First-principles data

monoclinic HfO2 [P21/c], C on O's site next to W on Hf's site | HSE (remark: some electrons of C_O–W_Hf(-4) may be the host's own; C_O–W_Hf can rearrange into a lower defect) | total spin moment for q = -4 0 Bohr magnetons
hexagonal La₂O₃, nearest-neighbor Si_La–Si_La pair | HSE (remark: the host may rearrange around Si_La–Si_La(-2)) | total spin moment for q = -2 0 Bohr magnetons
Si, nearest-neighbor Bi_Si–Nᵢ pair | HSE | total spin moment for q = +2 0 Bohr magnetons | total spin moment for q = +1 1 Bohr magnetons | total spin moment for q = 0 0 Bohr magnetons
HfZrO4 [Pc], Ta on Hf's site next to interstitial H, an ordered alloy | HSE | total spin moment for q = +2 0 Bohr magnetons | total spin moment for q = 0 0 Bohr magnetons | total spin moment for q = -1 1 Bohr magnetons | total spin moment for q = -2 0 Bohr magnetons
quartz (SiO₂) [P3₂21], nearest-neighbor Zr_Si–Cuᵢ pair | HSE (remark: the host may rearrange around Zr_Si–Cu_i(-1)) | total spin moment for q = -1 0 Bohr magnetons
cubic Y2O3 [Ia-3], Al on Y's site next to Ca on Y's site | HSE (remark: the host may rearrange around Al_Y–Ca_Y(+1)) | total spin moment for q = +1 2 Bohr magnetons
CdTe, nearest-neighbor Cl_Te–Cl_Te pair | HSE | total spin moment for q = +2 0 Bohr magnetons
AlN, nearest-neighbor Ge_Al–Mg_Al pair | HSE | total spin moment for q = +1 1 Bohr magnetons | total spin moment for q = 0 0 Bohr magnetons | total spin moment for q = -2 0 Bohr magnetons
beta-Si₃N₄, nearest-neighbor C_Si–P_Si pair | HSE | total spin moment for q = +1 0 Bohr magnetons | total spin moment for q = 0 1 Bohr magnetons | total spin moment for q = -1 0 Bohr magnetons | total spin moment for q = -3 0 Bohr magnetons
CuAu-I ordered InGaAs2 [P-4m2], Si on Ga's site next to interstitial H, an ordered alloy | HSE | total spin moment for q = 0 0 Bohr magnetons
InGaZnO₄ [P2/m], nearest-neighbor Li_Zn–V_Ga pair, compositionally ordered alloy | HSE (remark: the host may rearrange around Li_Zn–v_Ga(+1); Li_Zn–v_Ga can rearrange into a lower defect; another spin is within 0.1 eV) | total spin moment for q = +1 1 Bohr magnetons
4H-SiC, nearest-neighbor Sc_Si–V_Si pair | HSE (remark: Sc_Si–v_Si(0) can rearrange into a lower defect; the host may rearrange around Sc_Si–v_Si(0); Sc_Si–v_Si can rearrange into a lower defect; another spin is within 0.1 eV) | total spin moment for q = 0 1 Bohr magnetons
Si₂N₂O [Cmc2₁], nearest-neighbor Al_Si–V_N pair | HSE (remark: Al_Si–v_N(+2) can rearrange into a lower defect; Al_Si–v_N can rearrange into a lower defect) | total spin moment for q = +2 0 Bohr magnetons
HfSiO4 [I41/amd], Al on Si's site next to N on O's site | HSE (remark: the host may rearrange around Al_Si–N_O(+2)) | total spin moment for q = +2 2 Bohr magnetons
rhombohedral LaAlO₃ [R3̄c], nearest-neighbor Hf_Al–V_Al pair | HSE (remark: the host may rearrange around Hf_Al–v_Al(+1); a level of Hf_Al–v_Al may be missing) | total spin moment for q = +1 1 Bohr magnetons
zinc-blende GaAs [F-43m], Sn on Ga's site next to a vacancy of As | HSE (remark: Sn_Ga–v_As(-1) can rearrange into a lower defect; Sn_Ga–v_As can rearrange into a lower defect) | total spin moment for q = -1 1 Bohr magnetons
cassiterite (SnO₂), Sb_Sn defect | HSE | total spin moment for q = +1 0 Bohr magnetons
cuprite (Cu₂O), nearest-neighbor Zn_Cu–V_Cu pair | HSE | total spin moment for q = 0 0 Bohr magnetons
AlAs, nearest-neighbor Si_Al–Hᵢ pair | HSE | total spin moment for q = +2 0 Bohr magnetons | total spin moment for q = 0 0 Bohr magnetons
zinc-blende Si₀.₅Ge₀.₅ [F4̄3m], nearest-neighbor V_Si–Oᵢ pair, compositionally ordered alloy | HSE (remark: v_Si–O_i(-2) can rearrange into a lower defect) | total spin moment for q = -2 0 Bohr magnetons
c-In₂O₃, nearest-neighbor Al_In–Zn_In pair | HSE (remark: the host may rearrange around Al_In–Zn_In(+1)) | total spin moment for q = +1 2 Bohr magnetons
sapphire (Al₂O₃), Li_Al defect | HSE (remark: the host may rearrange around Li_Al(+1)) | total spin moment for q = +1 1 Bohr magnetons
BN [F4̄3m], nearest-neighbor Mg_B–V_B pair | HSE (remark: Mg_B–v_B(+1) can rearrange into a lower defect; the host may rearrange around Mg_B–v_B(+1); Mg_B–v_B can rearrange into a lower defect; another spin is within 0.1 eV) | total spin moment for q = +1 1 Bohr magnetons
monoclinic ZrO₂ [P2₁/c], nearest-neighbor La_Zr–Sc_Zr pair | HSE | total spin moment for q = -2 0 Bohr magnetons
wurtzite ZnO [P63mc], Cl on O's site next to In on Zn's site | HSE | total spin moment for q = +2 0 Bohr magnetons
alpha-SnO [P4/nmm], nearest-neighbor V_O–V_O pair | HSE | total spin moment for q = +2 0 Bohr magnetons | total spin moment for q = 0 0 Bohr magnetons
2H-MoS₂ [P6₃/mmc], Re_Mo defect | HSE (remark: the donor level of Re_Mo is probably too deep) | total spin moment for q = +1 0 Bohr magnetons | total spin moment for q = 0 1 Bohr magnetons
GaN, nearest-neighbor C_N–Hᵢ pair | HSE | total spin moment for q = 0 0 Bohr magnetons